DFT results

VScRbBr₆ in P3̄1c
functional: r²SCAN+U+rVV10
Rb 4p electron count per atom (filled states): 6.0
occupied Rb 4p band center relative to the valence band maximum: -10.59 eV
Sc 3d electron count per atom (filled states): 1.5
V 3d electron count per atom (filled states): 3.6
occupied V 3d band center relative to the valence band maximum: -0.75 eV
Br 4p electron count per atom (filled states): 5.5

zirconium monotelluride in P6̄m2, -0.75% uniaxial strain along [11-20]
functional: WC
DOS within ~0.2 eV of EF: 0.166 states/eV per atom
⟨vF⟩: 2.585 10⁵ m/s
E_strained − E_unstrained: 0.415 meV atom⁻¹
applied uniaxial stress (σ > 0 for tension): -0.815 GPa

YPb₂SbO₆ in Fm3̄m
functional: r²SCAN shifted to the HSE06 gap
E_onset (direct absorption, α = 10/μm): 4.48 eV
α_dir(589 nm): 0.00 per μm
ideal solar cell efficiency η (thickness L = 0.5 μm, direct absorption): 0.7 %

ReKH₂Cl₈ in P1̄
functional: r²SCAN+rVV10
calculated Eg^dir: 0.26 eV
calculated band gap including spin-orbit coupling: 0.30 eV